Calculated properties

Compound & Symmetry & Method & Result & measured \\
\hline
Ca1 O3 Zr1 & R3c & r²SCAN, of the electrons alone, at long wavelengths & refractive index (RI) 2.034; optical anisotropy Δn 0.040 & Ca1 O3 Zr1 (orthorhombic perovskite, Pnma): refractive index = 2.05 (at 589 nm, least principal value) \\
PaO(IO4) & P21 & r²SCAN, of the electrons alone, at long wavelengths & refractive index (RI) 2.307; optical anisotropy Δn 0.191 & - \\
Na3NbO4 & C2/m & r²SCAN, of the electrons alone, at long wavelengths & refractive index (RI) 1.873; optical anisotropy Δn 0.340 & - \\
PrYO3 & Pnma & r²SCAN, of the electrons alone, at long wavelengths & refractive index (RI) 2.055; optical anisotropy Δn 0.078 & - \\
monoclinic SmNbO$_4$ & - & r²SCAN, of the electrons alone, at long wavelengths & refractive index (RI) 2.110; optical anisotropy Δn 0.109 & - \\
I1 Sb1 Se1 & Pnma & r²SCAN, of the electrons alone, at long wavelengths & refractive index (RI) 3.128 & - \\
ordered OsGe$_{0.25}$Si$_{0.75}$ & R3 & r²SCAN, of the electrons alone, at long wavelengths & refractive index (RI) 4.660; optical anisotropy Δn 0.091 & - \\
Nd2 O6 U1 & Immm & r²SCAN, of the electrons alone, at long wavelengths & refractive index (RI) 2.364; optical anisotropy Δn 0.117 & - \\
LaSBr & P-62m & r²SCAN, of the electrons alone, at long wavelengths & refractive index (RI) 2.444; optical anisotropy Δn 0.143 & - \\
Ag1 I6 Rb2 Rh1 & P$\bar{3}$m1 & PBEsol, of the electrons alone & refractive index (RI) 2.256; optical anisotropy Δn 0.066 & - \\
NaBF4 & Pnma & r²SCAN, of the electrons alone, at long wavelengths & refractive index (RI) 1.335; optical anisotropy Δn 0.007 & NaBF4 (ferruccite): refractive index = 1.3012 (at 589 nm, orthorhombic) \\
Ba1 Bi2 S4 & Pnma & r²SCAN, of the electrons alone, at long wavelengths & refractive index (RI) 2.990; optical anisotropy Δn 0.284 & - \\
elpasolite K$_2$LiAlF$_6$ & - & r²SCAN, of the electrons alone, at long wavelengths & refractive index (RI) 1.424; optical anisotropy Δn 0.000 & K2LiAlF6 (phase not stated): refractive index = 1.391 (single crystal, at 589 nm, in the basal plane) \\
Na1 O4 Tc1 & I$\bar{4}$2m & r²SCAN, of the electrons alone, at long wavelengths & refractive index (RI) 1.709; optical anisotropy Δn 0.052 & - \\
Ba1 F6 K1 Li1 Zn1 & F$\bar{4}$3m & r²SCAN, of the electrons alone, at long wavelengths & refractive index (RI) 1.529; optical anisotropy Δn 0.000 & - \\
NaBaCoH6 & F-43m & r²SCAN, of the electrons alone, at long wavelengths & refractive index (RI) 1.880; optical anisotropy Δn 0.000 & - \\